Compound	Space group	Method	Volume of the unit cell [Å³]	Number of formula units Z
InAlGeS	I212121	DFT (r2SCAN)	396.0	4